Al4As3Ga2Sb3 (space group C2) by r2SCAN+rVV10 with the gap of HSE06, with independent particles => highest principal refractive index n_max (λ → ∞) 3.19, oscillator energy in the single-oscillator model of refractive index dispersion 4.1 eV